{"formula": "C38H38O2", "sg": "P-1", "xc": "r2SCAN+rVV10", "electron DOS mass mde [m0]": 4.1, "300 K effective density of conduction-band states NC [per cm³]": 2.1e+20, "CB1–CB2 separation [eV]": 0.80, "hole eff. mass [m0]": 2.9, "density of states effective mass of holes [m0]": 3.5, "effective density of states for holes at T = 300 K [per cm³]": 1.6e+20}
{"formula": "ZnHfO3", "sg": "R3c", "xc": "HSE", "me* [m0]": 0.40}